Calculated properties

Compound & Symmetry & Functional & Result \\
\hline
cubic MnCo$_2$Al & Pm$\bar{3}$m, No. 221 & r2SCAN & conventional cell volume (16 atoms) 184.3 Å³ \\
hexagonal Cs$_{12}$S$_3$I$_5$ & P$\bar{6}$2m, No. 189 & r2SCAN+rVV10 & cell volume V (Z = 1) 1098 Å³; volume per atom 54.88 Å³ \\
trigonal YZr$_2$N$_3$ & P$\bar{3}$m1, No. 164 & r2SCAN & unit cell volume 307.7 Å³; number of formula units Z 4 \\
rhombohedral ordered Cd$_{0.2}$Zn$_{0.8}$S & R3m, No. 160 & PBEsol & unit cell volume (hexagonal axes, 30 atoms) 608.0 Å³; volume per atom 20.27 Å³ \\
orthorhombic V$_2$SiO$_4$ & Pnma, No. 62 & r2SCAN+U & volume of the unit cell 309.7 Å³; number of formula units Z 4; volume per atom 11.06 Å³ \\
hexagonal TiS (titanium monosulfide) & P6$_3$/mmc, No. 194 & PET-OMat-S (machine-learned potential) & volume of the unit cell 59.07 Å³; number of atoms in the cell 4 \\
monoclinic Ca$_4$Bi$_2$AsPO$_{12}$ & Cm, No. 8 & MACE-MPA-0+D3(BJ) (machine-learned potential) & volume of the conventional unit cell (Z = 2) 578.5 Å³; volume per atom 14.46 Å³ \\
orthorhombic LaInPo$_2$ & Amm2, No. 38 & PET-MAD-S 1.6 (machine-learned potential) & conventional cell volume 267.3 Å³; number of atoms in the cell 8 \\
orthorhombic LaGd$_2$Al$_3$F$_{18}$ & Immm, No. 71 & SevenNet-0 (machine-learned potential) & cell volume 822.0 Å³; number of formula units Z 2; volume per atom 17.13 Å³ \\
La6Rh3Zn & P21/m & r2SCAN & unit-cell volume (Z = 2) 597.0 Å³ \\
hexagonal Ta$_4$VAs$_3$P$_2$ & P6$_3$/mmc, No. 194 & r2SCAN & unit cell volume (20 atoms) 330.2 Å³ \\
GePoTe & P21/m & rev-vdW-DF2 & unit cell volume 180.2 Å³; number of atoms in the cell 6 \\